We ran r²SCAN, harmonic on CsRb₂Ag₃Sb₂ in R3m (element: Rb) and found that its RMS displacement of Rb along one axis at 298 K (r2SCAN) is 0.234 Å.